Simulation summary

Q: What does r²SCAN+rVV10 give for Na2NpSbTe4 (P2/m)?
A: The energy above hull is 9 meV/atom, the cohesive energy is 3.42 eV/atom, the density is 5.94 g/cm³ and the formation energy with spin-orbit coupling is -0.870 eV/atom.

Task: estimate the r2SCAN result for FeGeSe (P21/c).
Answer: energy above hull 215 meV/atom, cohesive energy 3.75 eV/atom and density 7.44 g/cm³